First-principles data

Task: estimate the r²SCAN+rVV10 result for Al3Bi5Cl12 (R-3c).
Answer: G 5.5 GPa, Young's modulus E 15.1 GPa, transverse contraction ratio 0.37, crystal density 4.33 g/cm^3, bulk modulus 20.1 GPa and elastic anisotropy (universal index) 2.0

Task: estimate the r²SCAN+U+rVV10 result for MnSb2F12 (P-1).
Answer: G 15.2 GPa, Young's modulus E 38.0 GPa, transverse contraction ratio 0.25, crystal density 4.38 g/cm^3, bulk modulus 24.8 GPa and elastic anisotropy (universal index) 0.67

Task: estimate the r²SCAN result for Fe2CaAsN (Cmcm).
Answer: G 70.5 GPa, Young's modulus E 173 GPa, transverse contraction ratio 0.23, crystal density 5.56 g/cm^3, bulk modulus 106 GPa and elastic anisotropy (universal index) 0.14

Q: What does r²SCAN give for Fe3VSi2 (P-3m1)?
A: The G is 143 GPa, the Young's modulus E is 357 GPa, the transverse contraction ratio is 0.25, the crystal density is 7.07 g/cm^3, the bulk modulus is 239 GPa and the elastic anisotropy (universal index) is 0.03.

Task: estimate the r²SCAN+rVV10 result for AgLa6Te5 (C2/m).
Answer: G 26.0 GPa, Young's modulus E 67.8 GPa, transverse contraction ratio 0.31, crystal density 6.56 g/cm^3, bulk modulus 58.3 GPa and elastic anisotropy (universal index) 2.9

Task: estimate the r²SCAN+rVV10 result for InAsTe3 (P21/m).
Answer: G 17 GPa and Young's modulus E 43 GPa

Task: estimate the r²SCAN result for Ag2SrF8 (I422).
Answer: G 11.3 GPa, Young's modulus E 30.4 GPa, transverse contraction ratio 0.34, crystal density 4.31 g/cm^3, bulk modulus 31.7 GPa and elastic anisotropy (universal index) 1.7

Task: estimate the r²SCAN result for AlCu2Y (P63/mmc).
Answer: G 42.7 GPa, Young's modulus E 110 GPa, transverse contraction ratio 0.29, crystal density 5.83 g/cm^3, bulk modulus 82.8 GPa and elastic anisotropy (universal index) 0.82

Q: What does r²SCAN+U give for RhNiSr2O6 (P21/c)?
A: The G is 58.5 GPa, the Young's modulus E is 155 GPa, the transverse contraction ratio is 0.32, the crystal density is 5.98 g/cm^3, the bulk modulus is 146 GPa and the elastic anisotropy (universal index) is 0.25.

Task: estimate the r²SCAN result for beta-NaFeO2-type ZnGeN2.
Answer: G 104 GPa, Young's modulus E 262 GPa, transverse contraction ratio 0.26, crystal density 6.07 g/cm^3, bulk modulus 186 GPa and elastic anisotropy (universal index) 0.15

Task: estimate the r²SCAN result for Sc5GeS4 (I4/m).
Answer: G 63.2 GPa, Young's modulus E 156 GPa, transverse contraction ratio 0.24, crystal density 3.85 g/cm^3, bulk modulus 98.4 GPa and elastic anisotropy (universal index) 0.68

Task: estimate the r²SCAN result for Cu2TiZrGe4 (P4mm).
Answer: G 77.0 GPa, Young's modulus E 192 GPa, transverse contraction ratio 0.25, crystal density 7.37 g/cm^3, bulk modulus 126 GPa and elastic anisotropy (universal index) 0.26